At the r²SCAN level, scheelite LuNbO4 shows a unit cell volume (Z = 4) of 285.1 Å³.